GGA-PBEsol gives Cd$_{2}$IP [No. 160] a unit cell volume (hexagonal axes, 12 atoms) of 368.9 Å³.
r²SCAN predicts that AlAu$_{2}$Pd$_{6}$ [No. 136] has a unit cell volume (Z = 2) of 275.9 Å³ and a volume per atom of 15.33 Å³.
r²SCAN predicts that K2SiS3 [C2/m] has a unit cell volume of 655.7 Å³ and a number of formula units Z of 4.
r²SCAN gives LiPr2IrO6 [P21/c] a unit cell volume (20 atoms) of 243.4 Å³.
r²SCAN gives Li2O2 [P-62m] a unit cell volume of 96.36 Å³, a number of formula units Z of 3 and a volume per atom of 8.030 Å³.
HSE gives Au$_{2}$P$_{2}$Sr [No. 139] a unit cell volume of 199.6 Å³, a number of atoms in the cell of 10 and a volume per atom of 19.96 Å³.
r2SCAN+SOC gives Ag$_{2}$MgSr [No. 166] a unit cell volume (hexagonal axes) of 314.6 Å³ and a number of formula units Z of 3.
r2SCAN+D3(BJ)-ATM predicts that Ta2Mo [P4/mmm] has a unit cell volume of 101.9 Å³, a number of formula units Z of 2 and a volume per atom of 16.98 Å³.
PET-OMat-S (machine-learned potential) gives TaFeIrAl [F-43m] a unit cell volume of 230.0 Å³ and a number of atoms in the cell of 16.
HSEsol predicts that anosovite-type N$_{5}$Ta$_{3}$ has a unit cell volume of 401.0 Å³ and a number of formula units Z of 4.
GGA-PBEsol predicts that TaSi3C3Sn [P3m1] has a unit cell volume of 109.8 Å³, a number of formula units Z of 1 and a volume per atom of 13.72 Å³.
r2SCAN+rVV10 predicts that B$_{4}$SSe$_{11}$W$_{4}$ [No. 164] has a unit cell volume of 744.8 Å³ and a number of formula units Z of 2.